Simulation summary

Crystal, Space group, System, Method, Remark, Magnetic moment per atom [μB/atom]
CrGaBr2F, P4/mmm, spins ferromagnetic, PBEsol+SOC, -, 0.80
Eu2TiF8, C2/m, -, r2SCAN, -, 1.27
Mg6Ir2B, Pmm2, -, r2SCAN, -, 0.00
ordered MnNiGe0.5Si0.5, Pmc21, -, r2SCAN, -, 1.05
NdTh5, P4/mmm, -, r2SCAN, 4f moments left out, 0.00
VAuAl, P63/mmc, -, r2SCAN, not the ground state, 0.88
YMn2Pd9, P4/mmm, -, r2SCAN, -, 0.00
Cu5IrCl12, C2/m, -, r²SCAN+U+rVV10, -, 0.22